First-principles data

Crystal & Symmetry & Case & Functional & Remark & Result \\
\hline
Ga3B4P7 & I-4m2, no. 119 & at 1.5 gigapascals & MACE-MPA-0 (machine-learned potential) & - & lowest optical phonon at the zone centre (negative if imaginary) 71.75 cm⁻¹ \\
Mg3WO6 & P21/c & - & r2SCAN meta-GGA & - & elastic constant (C11) 259 GPa; elastic constant (C12) 99.5 GPa; elastic constant (C13) 87.8 GPa; elastic constant (C22) 348 GPa; elastic constant (C23) 103 GPa; elastic constant (C33) 233 GPa \\
AgAl5Te8 & P-42m & at 600 K & r²SCAN+rVV10 & - & lattice thermal conductivity within one 100 nm grain (a) 1.3 W/(m K); lattice thermal conductivity within one 100 nm grain (b) 1.3 W/(m K); lattice thermal conductivity within one 100 nm grain (c) 0.38 W/(m K) \\
KCo2Se2 & I4/mmm, no. 139 & - & r2SCAN meta-GGA & - & rms displacement along one axis at 0 K (K) 0.066 Å; rms displacement along one axis at 0 K (Co) 0.047 Å; rms displacement along one axis at 0 K (Se) 0.043 Å \\
ScPd2Si3 & C2/m & - & r2SCAN meta-GGA & - & nearest neighbours (Pd–Si) 2.33 Å; nearest neighbours (Sc–Pd) 2.96 Å \\
MgZr6Zn23 & Fm-3m, no. 225 & - & r2SCAN meta-GGA & - & states at the Fermi level 0.25 per eV per atom \\
FeNiPt2 & P4/mmm, no. 123 & - & r2SCAN meta-GGA & - & sizes of spin moments (with spin-orbit coupling, Fe) 3.47 μB; sizes of spin moments (with spin-orbit coupling, Ni) 0.96 μB; sizes of spin moments (with spin-orbit coupling, Pt) 0.43 μB; net spin moment (with spin-orbit coupling) 5.10 μB per formula unit \\
BaPd(SO4)2 & C2/m, no. 12 & H_i center, under the most favorable growth conditions for the defect & r²SCAN with HSE06 band edges & - & formation energy with Fermi level in mid gap 1.10 eV \\
RuRh4In5 & P4/mmm, no. 123 & - & r2SCAN meta-GGA & - & mean Bader basin volume (Ru) 17.9 Å³; mean Bader basin volume (Rh) 18.0 Å³; mean Bader basin volume (In) 14.9 Å³ \\
C15H13ClN4O2 & P-1, no. 2 & - & r²SCAN+rVV10 & - & mean Bader charge (C) 0.35 e; mean Bader charge (H) 0.20 e; mean Bader charge (O) -1.22 e; mean Bader charge (N) -1.32 e; mean Bader charge (Cl) -0.24 e \\
Sr3GaN3 & P63/m & Mn on Ga's site & r²SCAN with HSE06 band edges & further charges may be stable; Its formation energy is below zero at every Fermi level, so either the crystal takes up this defect in bulk, or a competing phase that would limit it isn't listed & zero phonon line (hole capture at charge +1) 0.83 eV; relaxation energy (hole capture at charge +1) 0.43 eV; mean phonon energy (hole capture at charge +1) 71 meV; lower bound on the Huang Rhys factor (hole capture at charge +1) 6.0; classical barrier to nonradiative capture (hole capture at charge +1) 0.10 eV \\
BSF & P21/m, no. 11 & - & r²SCAN+D3(BJ) & - & lowest optical phonon at the zone centre (negative if imaginary) 87.23 cm⁻¹ \\